Computed values

Task: estimate the r2SCAN result for Sc2Au4ZnAl (R-3m).
Answer: single-crystal elastic constant C11 149 GPa, single-crystal elastic constant C12 121 GPa, single-crystal elastic constant C13 104 GPa, single-crystal elastic constant C33 165 GPa, single-crystal elastic constant C44 16.2 GPa and single-crystal elastic constant C14 -3.1 GPa

Task: estimate the r2SCAN result for CeHf7O16 (P1).
Answer: single-crystal elastic constant C24 0.1 GPa, single-crystal elastic constant C25 12.1 GPa, single-crystal elastic constant C26 -6.1 GPa, single-crystal elastic constant C34 0.4 GPa, single-crystal elastic constant C35 -1.2 GPa and single-crystal elastic constant C36 -14.8 GPa

Task: estimate the r²SCAN+rVV10 result for La4GePSe2 (P2/m).
Answer: single-crystal elastic constant C11 124 GPa, single-crystal elastic constant C12 37.9 GPa, single-crystal elastic constant C13 51.0 GPa, single-crystal elastic constant C22 125 GPa, single-crystal elastic constant C23 51.7 GPa and single-crystal elastic constant C33 105 GPa

Task: estimate the r2SCAN result for TiNb2Pd (P4mm).
Answer: single-crystal elastic constant C11 233 GPa, single-crystal elastic constant C12 154 GPa, single-crystal elastic constant C13 122 GPa, single-crystal elastic constant C33 248 GPa, single-crystal elastic constant C44 52.0 GPa and single-crystal elastic constant C66 55.9 GPa

Q: What does r²SCAN+rVV10 give for MoO(P2O7) (C2/m)?
A: The single-crystal elastic constant C46 is -12.0 GPa.

Q: What does r²SCAN+rVV10 give for InSiS3 (P-31m)?
A: The single-crystal elastic constant C11 is 130 GPa, the single-crystal elastic constant C12 is 39.8 GPa, the single-crystal elastic constant C13 is 8.4 GPa, the single-crystal elastic constant C33 is 32.7 GPa, the single-crystal elastic constant C44 is 6.7 GPa and the single-crystal elastic constant C15 is 2.0 GPa.

Q: What does r2SCAN give for WMo (P4/nmm)?
A: The single-crystal elastic constant C11 is 480 GPa, the single-crystal elastic constant C12 is 228 GPa, the single-crystal elastic constant C13 is 178 GPa, the single-crystal elastic constant C33 is 535 GPa, the single-crystal elastic constant C44 is 124 GPa and the single-crystal elastic constant C66 is 172 GPa.

Task: estimate the r2SCAN result for KLi4AlO4 (P21/c).
Answer: single-crystal elastic constant C46 4.0 GPa